Simulation summary

Formula, Space group, Functional, Remark, Energy relative to the P-62m structure [meV/atom]
cubic As1 Co1 Ni1, "F-43m, cubic", DFT-HSE06, doubtful: it includes the strain energy of another functional's geometry, 42.84